Computed values

GFN1-xTB (tight binding) run on SiSn (space group #187) finished: volume of the unit cell = 219.3 Å³, number of atoms in the cell = 8, volume per atom = 27.41 Å³